Simulation summary

| Formula | Symmetry | Theory | Result |
|---|---|---|---|
| tetragonal Sr2BiTaO6 | No. 123 | DFT-LDA | unit-cell volume 147.3 Å³; number of formula units Z 1 |
| tetragonal Tl2MnBr5 | No. 123 | r2SCAN+U+rVV10 | volume of the conventional unit cell (8 atoms) 259.8 Å³; volume per atom 32.48 Å³ |
| orthorhombic LiSrN | No. 62 | r²SCAN | cell volume (12 atoms) 198.4 Å³ |
| tetragonal HgZnTe2 | No. 115 | r²SCAN | volume of the unit cell (4 atoms) 127.5 Å³; volume per atom 31.87 Å³ |
| triclinic Zn8ZrTi7N16 | No. 1 | r2SCANh | unit cell volume 387.2 Å³; number of atoms in the cell 32; volume per atom 12.10 Å³ |
| cubic magnesium peroxide | No. 205 | GGA-PBEsol | unit cell volume (Z = 4) 113.1 Å³ |
| tetragonal Sc2Ru4GaZn | No. 123 | r²SCAN | unit cell volume (8 atoms) 118.7 Å³ |
| trigonal Si33C31 | No. 156 | r²SCAN | volume of the unit cell (64 atoms) 673.9 Å³ |
| Ba2SrHf3O9 | P4/mmm | GGA-PBEsol | unit cell volume 212.1 Å³; number of formula units Z 1; volume per atom 14.14 Å³ |
| tetragonal La6CoIrIn2 | No. 139 | r²SCAN | unit cell volume (Z = 2) 645.6 Å³ |
| β-aluminum titanate | No. 63 | r²SCAN | unit cell volume (32 atoms) 324.9 Å³; volume per atom 10.15 Å³ |
| CoMg3In | P4/mmm | HSE | unit-cell volume (5 atoms) 110.4 Å³ |
| A15 Cr3Ge | - | GGA-PBE | cell volume (8 atoms) 96.38 Å³ |
| tetragonal Sr15Ca | No. 123 | r²SCAN | unit cell volume 899.0 Å³; number of formula units Z 1 |
| cubic NiPtAl2 | No. 225 | HSE | unit cell volume 210.5 Å³; number of formula units Z 4; volume per atom 13.16 Å³ |
| tetragonal PbLaAlO4 | No. 107 | r²SCAN | cell volume V 181.1 Å³; number of formula units Z 2 |
| trigonal Ge5Si | No. 164 | r²SCAN | cell volume (Z = 2) 267.4 Å³; volume per atom 22.29 Å³ |
| orthorhombic perovskite barium metaplumbate | - | SevenNet-0 (machine-learned potential) | cell volume (20 atoms) 330.4 Å³ |
| cubic WGaI6 | No. 216 | r2SCAN+SOC | volume of the conventional unit cell (32 atoms) 1375 Å³ |
| tetragonal Ni2SeTe | No. 99 | DFT-LDA | volume of the conventional unit cell 69.35 Å³; number of atoms in the cell 4 |
| rock-salt lanthanum monosulfide | - | CHGNet 0.3.0 (machine-learned potential) | cell volume 203.0 Å³; number of atoms in the cell 8 |
| monoclinic TaWGe2Si2 | No. 5 | PET-OMat-S (machine-learned potential) | unit cell volume (Z = 2) 181.3 Å³; volume per atom 15.10 Å³ |
| B1 yttrium arsenide | - | WC | volume of the conventional unit cell 190.5 Å³; number of atoms in the cell 8; volume per atom 23.81 Å³ |
| monoclinic TaNb2Al9 | No. 12 | GGA-PBEsol | volume of the conventional unit cell 375.1 Å³; number of atoms in the cell 24 |
| tetragonal Cs3Hg2Cl7 | No. 139 | r2SCAN+rVV10 | conventional cell volume (24 atoms) 765.4 Å³ |
| rhombohedral Cd5Hg2Te7 | No. 160 | r²SCAN | volume of the unit cell (hexagonal axes, 42 atoms) 1485 Å³; volume per atom 35.35 Å³ |
| tetragonal NbMnPd6 | No. 123 | r²SCAN | unit cell volume 120.7 Å³; number of formula units Z 1 |
| rhombohedral Ga3BSb4 | No. 160 | GGA-PBEsol | volume of the conventional unit cell (hexagonal axes, 24 atoms) 630.2 Å³ |
| tetragonal CsNaCdS2 | No. 119 | PET-OMat-S (machine-learned potential) | unit cell volume (10 atoms) 291.3 Å³ |
| monoclinic KNO | No. 12 | r²SCAN | unit cell volume 187.3 Å³; number of atoms in the cell 12 |
| rhombohedral PbMgSSe | No. 166 | HSE | unit cell volume (hexagonal axes, 24 atoms) 558.0 Å³; volume per atom 23.25 Å³ |
| Al2O3 | Pna21 | HSE | unit cell volume (Z = 8) 358.0 Å³ |